DFT results

Calculations on BiNi2InO6 in R3 with r2SCAN+U yield a convex hull distance ΔE_hull of 0.0 meV/atom, a ρ of 7.70 g cm⁻³ and an energy of formation including the spin-orbit interaction of -1.299 eV atom⁻¹.
Calculations on triclinic C12H32CuLi2O18 in No. 1 with r2SCAN+rVV10 yield a convex hull distance ΔE_hull of 178 meV/atom, an E_coh per atom of 4.24 eV atom⁻¹ and a ρ of 1.75 g cm⁻³.